Calculated properties

Crystal; Space group; Functional; Unit-cell volume [Å³]; Number of atoms in the cell
ordered Ba₀.₅Sr₀.₅AgP; P3̄m1; r²SCAN; 148.2; 6